Calculated properties

CaAgN (P4/mmm) / DFT (r2SCAN) / unit-cell volume (Z = 1) 51.42 Å³
Li2CaRh2Ga2 (R-3m) / r2SCAN+rVV10 / conventional cell volume (hexagonal axes, 21 atoms) 359.1 Å³ / volume per atom 17.10 Å³
Zr₂NbN₃ (P6̄m2) / PET-MAD-S 1.6 (machine-learned potential) / unit cell volume (6 atoms) 71.41 Å³
Li7Mn9Rh7O32 (Cm) / r2SCAN+U / unit cell volume (Z = 2) 1140 Å³
Cs₂BaSrBr₆ (P2₁/c) / r2SCAN+rVV10 / cell volume V 837.4 Å³ / number of formula units Z 2
Mg2ZnO3 (C2/c) / r2SCAN+rVV10 / unit cell volume 224.9 Å³ / number of atoms in the cell 24
NbVIr₂ (P4/mmm) / PET-OMat-S (machine-learned potential) / cell volume 60.11 Å³ / number of formula units Z 1
TaSb₂₅Se₄₀ (R3) / r2SCAN+rVV10 / unit cell volume (hexagonal axes) 5997 Å³ / number of formula units Z 3
Cs₃Mg₂H₇ (I4/mmm) / DFT (r2SCAN) / unit cell volume 424.8 Å³ / number of formula units Z 2
RuNiSi4 (P4/mmm) / SevenNet-l3i5 (machine-learned potential) (remark: doubtful: it relaxed to a cell whose proportions differ from the given one's by over 8%) / volume of the conventional unit cell (Z = 1) 85.22 Å³ / volume per atom 14.20 Å³
LaPtSb (R3m) / DFT (r2SCAN) / volume of the conventional unit cell (hexagonal axes, Z = 3) 244.5 Å³
Pb₂STe (P4/mmm) / DFT (r2SCAN) / conventional cell volume 124.4 Å³ / number of formula units Z 1 / volume per atom 31.11 Å³
LaCo2GeC (Cmcm) / DFT (r2SCAN) / unit cell volume 295.2 Å³ / number of atoms in the cell 20
MgYGa (P6̄2m) / SevenNet-0 (machine-learned potential) / cell volume (9 atoms) 205.3 Å³
Fe3B (I-42m) / MACE-MPA-0 (machine-learned potential) / cell volume 308.8 Å³ / number of formula units Z 8
Cr3Te (Fm-3m) / PET-OMat-S (machine-learned potential) / conventional cell volume (16 atoms) 225.8 Å³
SmNi4Si (Cmmm) / DFT (r2SCAN) / cell volume V (12 atoms) 162.8 Å³
TiMoAl₆ (Cmmm) / DFT (r2SCAN) / conventional cell volume (Z = 2) 242.2 Å³
HfTiSi4 (F222) / PET-OMat-S (machine-learned potential) / cell volume (24 atoms) 366.4 Å³ / volume per atom 15.27 Å³
Al₅P₂As₂Sb (I4̄m2) / GFN1-xTB (tight binding) / unit-cell volume 441.6 Å³ / number of atoms in the cell 20
Bi₂HgTe₄ (R3̄m) / r2SCAN+D4 / volume of the conventional unit cell (hexagonal axes) 696.4 Å³ / number of formula units Z 3
Cs₄Ba₃Na₅ (Amm2) / DFT-PBEsol / unit cell volume 1372 Å³ / number of atoms in the cell 24
Cd₄ZnHgSSe₅ (P1) / DFT-PBE / unit-cell volume 675.2 Å³ / number of formula units Z 2 / volume per atom 28.13 Å³
ZrTiV3Fe (R3m) / r2SCAN+rVV10 / cell volume (hexagonal axes, 18 atoms) 265.9 Å³
C15 TiFe₂ / DFT-PBE / conventional cell volume 307.7 Å³ / number of atoms in the cell 24 / volume per atom 12.82 Å³
CdNpMoO₆ (P4₂nm) / DFT (r2SCAN) / unit cell volume 242.3 Å³ / number of formula units Z 2
HfZnBi (I4/mmm) / PET-MAD-S 1.6 (machine-learned potential) / unit-cell volume (12 atoms) 267.6 Å³
Pb4SnSSe4 (R3m) / PET-MAD-S 1.6 (machine-learned potential) / unit-cell volume (hexagonal axes, Z = 3) 858.1 Å³
SrZn₂O₃ (Immm) / DFT (r2SCAN) / unit-cell volume 147.7 Å³ / number of formula units Z 2
Ba₇Sn(BO₃)₆ (R3̄) / DFT (r2SCAN) / unit cell volume (hexagonal axes) 1429 Å³ / number of formula units Z 3
C₁₇H₅₀Br (P1) / r2SCAN+rVV10 / unit cell volume (Z = 1) 616.1 Å³
Ag8Al (I4/mmm) / EAM (force field) / cell volume (18 atoms) 305.8 Å³